Calculated properties

ZrPtGa$_{2}$ (#62) | MACE-MPA-0 (machine-learned potential) | volume of the unit cell 271.2 Å³ | number of formula units Z 4
ScO2 (Fm-3m) | r2SCAN+rVV10 | unit cell volume (12 atoms) 128.2 Å³
Ir$_{3}$Pt (#59) | PET-OMAD-S (machine-learned potential) | conventional cell volume (8 atoms) 114.0 Å³ | volume per atom 14.25 Å³
Mg$_{2}$YSbO$_{6}$ (#146) | DFT-PBEsol | unit cell volume (hexagonal axes, 30 atoms) 350.2 Å³
gallium monoxide (#44) | r2SCAN+D3(BJ)-ATM | unit cell volume 121.2 Å³ | number of atoms in the cell 8 | volume per atom 15.15 Å³
HoIn$_{9}$ (#65) | DFT (r2SCAN) | unit cell volume 507.6 Å³ | number of atoms in the cell 20
HgCd$_{3}$Se$_{2}$Te$_{2}$ (#156) | DFT-PBEsol | unit-cell volume (8 atoms) 250.3 Å³ | volume per atom 31.28 Å³
GeSi2O6 (C222) | DFT-PBEsol | unit-cell volume (Z = 2) 263.8 Å³
Ag4Au4Al (Cm) | EAM (force field) | cell volume V 302.0 Å³ | number of formula units Z 2
KNaF$_{2}$ (#166) | DFT (r2SCAN) | unit cell volume (hexagonal axes) 182.1 Å³ | number of formula units Z 3
Hg$_{3}$Zn$_{3}$Se$_{5}$Te (#156) | DFT (r2SCAN) | unit cell volume 324.9 Å³ | number of atoms in the cell 12
Cs2NaAlCl6 (Fm-3m) | PET-MAD-S 1.6 (machine-learned potential) | unit-cell volume (40 atoms) 1090 Å³
Ba2BiTaO6 (R-3) | HSEsol | unit cell volume (hexagonal axes, 30 atoms) 459.3 Å³ | volume per atom 15.31 Å³
lithium borocarbide (#194) | DFT-PBE | cell volume (Z = 2) 45.95 Å³
BaSnBi$_{2}$ (#63) | DFT (LDA) | unit cell volume 530.0 Å³ | number of formula units Z 4 | volume per atom 33.12 Å³
InAl2As2Sb (Imm2) | DFT (r2SCAN) | unit-cell volume (12 atoms) 319.9 Å³
ZnSc$_{2}$PbO$_{6}$ (#187) | MACE-MPA-0 (machine-learned potential) | unit-cell volume 130.1 Å³ | number of formula units Z 1
AgAlSiSe4 (I-4) | DFT (r2SCAN) | unit cell volume (14 atoms) 346.6 Å³
PdRhIn$_{2}$ (#225) | DFT (LDA) | conventional cell volume (Z = 4) 259.6 Å³
Cu$_{3}$In$_{2}$ (#12) | DFT-PBEsol | unit-cell volume (10 atoms) 157.2 Å³ | volume per atom 15.72 Å³
PbZnSe2 (R-3m) | MACE-MPA-0 (machine-learned potential) | unit cell volume (hexagonal axes, 12 atoms) 289.0 Å³
Cs2Cr3TiO12 (R32) | DFT (r2SCAN) | cell volume V (hexagonal axes) 874.8 Å³ | number of atoms in the cell 54
CaMgRh2O5 (P21/m) | DFT (r2SCAN) | cell volume (72 atoms) 763.2 Å³
GeSi$_{4}$ (#8) | GFN1-xTB (tight binding) | volume of the conventional unit cell 448.8 Å³ | number of formula units Z 4
GePb$_{2}$O$_{6}$ (#21) | DFT-PBE (remark: doubtful) | unit cell volume 408.4 Å³ | number of formula units Z 2 | volume per atom 22.69 Å³
PtSSe (#166) | HSE06+D3(BJ) | cell volume (hexagonal axes) 339.4 Å³ | number of atoms in the cell 18
TaVB$_{3}$ (#63) | DFT (r2SCAN) | volume of the conventional unit cell 182.0 Å³ | number of formula units Z 4
CdSbBr (#11) | rVV10 | volume of the conventional unit cell (Z = 2) 190.0 Å³ | volume per atom 31.66 Å³
PbSrHfNbO$_{6}$ (#216) | MACE-MPA-0 (machine-learned potential) | unit cell volume 565.0 Å³ | number of formula units Z 4
tungsten tetraboride (#71) | DFT-PBEsol | volume of the unit cell 84.49 Å³ | number of atoms in the cell 10
CrZn12 (Im-3) | HSE12s (remark: not the ground state; doubtful) | volume of the unit cell (26 atoms) 422.3 Å³
tetragonal zirconium dioxide | PET-MAD-S 1.6 (machine-learned potential) | unit-cell volume 67.85 Å³ | number of formula units Z 2 | volume per atom 11.31 Å³